First-principles data

CaCu$_2$O$_2$ in No. 141 by rigid-ion Morse (force field) (remark: doubtful: it relaxed to a cell whose proportions differ from the given one's by over 8%) => cell volume (Z = 4) 228.3 Å³
TaIr in No. 51 by DFT (r2SCAN) => unit cell volume (Z = 6) 190.2 Å³